Simulation summary

Ag1 Bi2 F1 S3 (space group P2$_1$/m) by r2SCAN -> formation energy -0.7 eV per atom
In$_2$(C$_2$O$_4$)(SeO$_3$)$_2$·4H$_2$O (space group P$\bar{1}$), free carriers (electrons) by HSE06 + spin-orbit coupling (remark: The electrons are so heavy that they may hop rather than move in bands, which the calculation assumes) -> maximum PF/τ at 300 K 5.4 ×10¹⁰ W/(m K² s), maximum PF/τ at 600 K 5.5 ×10¹⁰ W/(m K² s), maximum PF/τ at 900 K 4.5 ×10¹⁰ W/(m K² s)
LaPd2As2 (space group I4/mmm) by r2SCAN -> compression modulus 112 GPa
La3 O10 Re2 (space group C2/m) by r2SCAN -> theoretical minimum direct band gap 0.63 eV
Br5 Ca1 Cs2 Na1 (space group Cmc2$_1$) by r2SCAN+rVV10 -> energy separation ΔE to the next valence band 0.00 eV
In1 Sb2 Te4, nanosheet, 180°-twisted bilayer, Te-on-Te stacking by optPBE-vdW -> interlayer binding energy of the bilayer 0.219 J/m²
Ge2 Y1 (space group P6/mmm) by HSE06 -> electronic DOS in a window of about ±0.2 eV centered on the Fermi energy 0.393 states/eV per atom, avg. Fermi velocity v$_F$ 8.487 10⁵ m/s
Co1 Pd8 (space group I4/mmm) by r2SCAN + spin-orbit coupling -> dimensionless magnetic hardness (κ) 1.58, theoretical maximum energy product 37 kJ/m³, spin-only magnetisation 0.43 T
Mn4N (space group Pm-3m), +3% biaxial strain in the (110) plane, other dimensions held by LDA (remark: doubtful) -> electronic DOS in a window of about ±0.2 eV centered on the Fermi energy 1.002 states/eV per atom, spin polarisation near the Fermi level 57.36 %, maximum atom-resolved spin moment 2.908 μ_B, magnetocrystalline anisotropy energy (positive for an easy axis) -0.008 meV atom⁻¹, uniaxial magnetocrystalline anisotropy constant K$_u$ (positive for easy axis) -0.118 MJ/m³, orbital moment m$_{orb}$ of the most strongly magnetic element 0.022 μ_B [measured: Mn4N (Pm-3m): magnetic anisotropy constant = 0.11 MJ/m³ (uniaxial, perpendicular easy axis, 10 nm epitaxial film on SrTiO3); unstrained Mn4N (antiperovskite, Pm-3m): ordered moment = 3.53 μB (powder, for Mn, 300 K, corner site Mn(I), neutron diffraction)]
Hf1 S8 Zr3 (space group R$\bar{3}$m), at 300 kelvin by r2SCAN+rVV10 -> 100 × F$_{cubic}$/F$_{harmonic}$ at classical thermal displacements 17, 4ph percentage of the scattering rate of heat-carrying modes 9, wave-like tunneling share of κ$_L$ in percent 3
Al1 Ca1 Ir1 Sr1 (space group R3m) by r2SCAN+rVV10 -> mean Bader charge on strontium atoms 1.11 e, mean Bader charge on calcium atoms 0.94 e, mean Bader charge on iridium atoms -3.46 e, mean Bader charge on aluminum atoms 1.42 e
Co3 Ge2 Mn2 Si1 V1 (space group Amm2) by r2SCAN -> magnetic moment 1.4 μ_B/atom